{"compound": "hexagonal Ga(IO3)3 (gallium iodate)", "space_group": "P6_3", "method": "r2SCAN, harmonic, at constant volume", "harmonic heat capacity at 298 K by r2SCAN [J/(mol K)]": 247}
{"compound": "cubic TaNbFe2", "space_group": "Fm-3m", "method": "r²SCAN", "energy above hull [meV/atom]": 73, "cohesive energy [eV/atom]": 5.92, "states at Fermi level [per eV per atom]": 0.70, "unenhanced Sommerfeld coefficient [mJ/(mol K²)]": 6.60, "density [g/cm³]": 11.07, "formation energy with spin-orbit coupling [eV/atom]": 0.002}
{"compound": "glassy HfO2–Al2O3–La2O3 (76.5 mol% HfO2, 16.7 mol% Al2O3, 6.8 mol% La2O3)", "method": "r2SCAN+rVV10", "remark": "a learned potential made the glass", "vibrational entropy at 300 K [k_B per atom]": 2.31, "zero-point energy [meV/atom]": 71.5}
{"compound": "HfTaFe2Ga10", "space_group": "I4/mmm", "method": "PBEsol+DMFT", "electronic heat capacity coefficient γ [mJ/(mol K²)]": 16.53}